Calculations on a Li interstitial defect in non-crystalline Al50N50 (site-averaged) with DFT-HSE06 (remark: this method failed its lab check in oxides; a learned potential made the glass; the carrier often lies away from the defect) yield a (+/0) CTL above the VBM of 2.99 eV and a (+/0) CTL below the CBM of 0.53 eV.